First-principles data

1. NbSbSe$_{4}$ [C2/m]: HSE06 hybrid DFT theoretical bandgap energy 0.0 eV